DFT results

| formula | space group | case | theory | result |
|---|---|---|---|---|
| BiSbSe2Te | - | sheet, two layers, parallel, Se over Te | rVV10 | bilayer E_bind per unit area 0.422 J/m² |
| Ni4Be3Ge (nickel beryllium germanide) | P4/mmm | - | PBEsol | ΔH_f -0.4 eV/atom |